First-principles data

r2SCAN meta-GGA predicts that Ca2Mg (space group P4/mmm) has an energy above the ground-state hull of 13 meV per atom, an E_coh per atom of 2.01 eV/atom, an electronic DOS g(E_F) of 0.90 per eV per atom, a bare linear specific-heat coefficient γ_b of 6.36 mJ/(mol K²) and a ρ of 1.64 g/cc.
r2SCAN meta-GGA predicts that Ni2IrGa (space group F-43m) has an energy above the ground-state hull of 67 meV per atom, an E_coh per atom of 5.01 eV/atom, an electronic DOS g(E_F) of 1.26 per eV per atom, a bare linear specific-heat coefficient γ_b of 11.84 mJ/(mol K²), a ρ of 12.77 g/cc and an energy of formation including the spin-orbit interaction of -0.189 eV/atom.